Simulation summary

Zn2AsI [I-42d]
functional: r²SCAN
ρ: 5.057 g cm⁻³
⟨d_NN⟩: 2.504 Å
lattice parameter a: 6.039 Å
cell length c: 11.98 Å
mean I–neighbor distance (4 nearest neighbors): 2.895 Å

Sc2TiN3 [I4/mmm]
functional: r²SCAN
ρ: 4.67 g cm⁻³
decomposition energy ΔE_d (compound minus competing phases): 22 meV/atom
cohesive energy: 6.60 eV atom⁻¹
DOS at E_F: 0.23 per eV per atom

Hf5MoCo4 [P4/mmm]
functional: r²SCAN
ρ: 12.42 g cm⁻³
⟨d_NN⟩: 2.758 Å
lattice parameter a: 3.196 Å
cell length c: 16.03 Å
mean distance d_avg of the 8 nearest atoms from the Co site: 2.759 Å

CrB-type ThPt
functional: r²SCAN
ρ: 14.38 g cm⁻³
decomposition energy ΔE_d (compound minus competing phases): -138 meV/atom
cohesive energy: 7.10 eV atom⁻¹
DOS at E_F: 0.61 per eV per atom

YCo9Si4 [I4/mcm]
functional: r²SCAN
ρ: 7.20 g cm⁻³
decomposition energy ΔE_d (compound minus competing phases): 9 meV/atom
cohesive energy: 5.07 eV atom⁻¹
DOS at E_F: 0.33 per eV per atom

ZnZrNb2O8 [P2]
functional: r²SCAN
ρ: 5.59 g cm⁻³
decomposition energy ΔE_d (compound minus competing phases): 17 meV/atom
cohesive energy: 6.47 eV atom⁻¹

ZrTiBi [I4/mmm]
functional: r²SCAN
ρ: 8.76 g cm⁻³

In2O3-Ga2O3 glass (molar ratio 74:26)
functional: r2SCAN+rVV10
remark: a learned potential made the glass
mass density: 6.47 g cm⁻³

La4V3SiO16 [P-4m2]
functional: r2SCAN+U
ρ: 4.56 g cm⁻³
decomposition energy ΔE_d (compound minus competing phases): 58 meV/atom

chalcopyrite CuGaSe2 [I-42d]
functional: r²SCAN
ρ: 5.54 g cm⁻³
decomposition energy ΔE_d (compound minus competing phases): -42 meV/atom
cohesive energy: 3.52 eV atom⁻¹
experiment: density 5.56 g/cm³ (chalcopyrite), cohesive energy 3.456 eV per atom (heat of atomization)

amorphous Sb49Ge20Te31
functional: r2SCAN+rVV10
remark: a learned potential made the glass
mass density: 5.908 g cm⁻³
Young's modulus (Y): 30.126 GPa
mean coordination number ⟨r⟩: 3.007
average bond length: 2.810 Å
E_form: 0.088 eV atom⁻¹

rock-salt LaO [Fm-3m]
functional: r²SCAN
ρ: 7.54 g cm⁻³
decomposition energy ΔE_d (compound minus competing phases): 13 meV/atom
cohesive energy: 6.44 eV atom⁻¹
DOS at E_F: 0.52 per eV per atom

TaNbAs4 [P2/m], 1 + 1 superlattice
functional: r²SCAN
ρ: 8.752 g cm⁻³
⟨d_NN⟩: 2.605 Å
lattice parameter a: 7.818 Å
b-axis length: 3.419 Å
cell length c: 8.742 Å
angle β between the conventional lattice vectors a and c: 111.3 deg

amorphous Hf62Si38 oxynitride with 37% N
functional: r2SCAN+rVV10
remark: a learned potential made the glass
mass density: 7.31 g cm⁻³

LiTa6C6F2 [P-4m2]
functional: GGA-PBEsol
ρ: 11.88 g cm⁻³
decomposition energy ΔE_d (compound minus competing phases): 60 meV/atom
DOS at E_F: 0.20 per eV per atom

AgInTe2 [I-42d]
functional: r²SCAN
ρ: 5.82 g cm⁻³
cohesive energy: 2.83 eV atom⁻¹
experiment: density 6.12 g/cm³ (chalcopyrite, X-ray), cohesive energy 2.68 eV per atom (heat of atomization)